Simulation summary

According to HSE06 with spin-orbit coupling, the silver tin arsenide AgSn$_2$As$_3$ in Cc has a spin–orbit lowering of the HSE06 gap E$_g$ of 0.00 eV.